r²SCAN gives Fe4AlGe [C2/m] (element: Fe) a site-to-site spread in ⁵⁷Fe isomer shift (δ_max − δ_min) of 0.02 mm/s and a ⁵⁷Fe quadrupole splitting of 0.26 mm/s.